First-principles data

Task: estimate the AM05 result for La₃Se₄ (I4̄3d).
Answer: cell volume V 719.6 Å³ and number of atoms in the cell 28

Task: estimate the PET-OMat-S (machine-learned potential) result for Ba₂Zr₂V₃O₁₂ (R3̄).
Answer: unit cell volume (hexagonal axes) 742.2 Å³ and number of formula units Z 3